Task: estimate the RPA+ on HSE06's orbitals result for diffusion of interstitial Fe in β-silicon nitride (net charge 0, unpaired electrons: 2) (remark: this method missed its lab check).
Answer: migration energy Em parallel to [0 0 1] 0.47 eV

Q: What does DFT-r2SCAN give for diffusion of interstitial F in tetragonal zirconia (singly negative) (remark: With this defect the whole of the smaller supercell can distort from the tetragonal structure, and fall in r2SCAN by 0.4 eV)?
A: The migration barrier in all three dimensions is 1.34 eV.